Ag2TiTeO6 (R3) | DFT (r2SCAN) | constant-volume heat capacity at 50 K: 51 J/(mol K) | constant-volume heat capacity at 100 K: 94 J/(mol K) | constant-volume heat capacity at 200 K: 158 J/(mol K) | constant-volume heat capacity at 298 K: 194 J/(mol K) | constant-volume heat capacity at 600 K: 232 J/(mol K) | constant-volume heat capacity at 1000 K: 243 J/(mol K)
H<sub>6</sub>Na<sub>4</sub>Ru (R-3c) | DFT (r2SCAN) | constant-volume heat capacity at 50 K: 38 J/(mol K) | constant-volume heat capacity at 100 K: 84 J/(mol K) | constant-volume heat capacity at 200 K: 126 J/(mol K) | constant-volume heat capacity at 298 K: 160 J/(mol K) | constant-volume heat capacity at 600 K: 219 J/(mol K) | constant-volume heat capacity at 1000 K: 249 J/(mol K)